First-principles data

Q: What does r2SCAN meta-GGA give for NiRhIrPd (P4mm)?
A: The ħω_p is 5.38 eV, the rms Fermi velocity ⟨v_F²⟩^(1/2) is 3.93 ×10⁵ m/s, the interconnect figure of merit ρλ is 7.19 ×10⁻¹⁶ Ω m², the lowest Drude plasma frequency is 4.28 eV, the maximum Drude plasma frequency is 5.85 eV and the figure of merit ρλ along the optimal transport axis is 5.84 ×10⁻¹⁶ Ω m².

Q: What does DFT-LDA give for Ni4SnSiO8 (F-43m)?
A: The largest atomic spin magnetic moment is 1.544 Bohr magnetons.

Task: estimate the r2SCAN meta-GGA result for monoclinic Cu2HgSnSeS3 (Cm).
Answer: density of states at the Fermi energy including spin-orbit interaction 0.004 per eV per atom

Task: estimate the RPA@r2SCAN result for tetragonal CaMgS2 (P4/mmm) (remark: doubtful: it includes the strain energy of another functional's geometry).
Answer: E_f -2.09 eV per atom

Q: What does HSEsol give for 2H-Ge?
A: The E_f is 0.02 eV per atom.

Task: estimate the r2SCAN+rVV10 result for monoclinic NiPdS4 (C2/c) (evaluated at temperature T = 600 K).
Answer: force from third-order IFCs as % of that from second-order IFCs at classical thermal displacements 24, Γ_4ph as a percentage of Γ_total for heat-carrying phonons 17 and percentage contribution of tunneling to thermal conductivity 11

Q: What does r2SCAN meta-GGA give for cubic Cs2B12H12 (Fm-3)?
A: The electron density-of-states effective mass is 0.56 m_0, the effective density of states in the conduction band at room temperature is 1.1e+19 cm^-3, the energy of the next conduction band above the lowest one is 1.24 eV, the effective mass of a hole (m*_h) is 45 m_0, the m_h* (DOS) is 50 m_0 and the effective density of states at the valence band edge at room temperature is 8.8e+21 cm^-3.

Task: estimate the r2SCAN meta-GGA result for monoclinic Ca2Ru2Ga3 (C2/m).
Answer: bulk elastic modulus 77 GPa